Simulation summary

Task: estimate the r²SCAN+SOC result for ordered Sc2SnTe0.25Se0.75 (R-3m).
Answer: volume of the conventional unit cell (hexagonal axes, 48 atoms) 1139 Å³ and volume per atom 23.73 Å³

Q: What does AM05 give for La2AuSb (P4/mmm)?
A: The unit-cell volume (Z = 1) is 111.1 Å³ and the volume per atom is 27.76 Å³.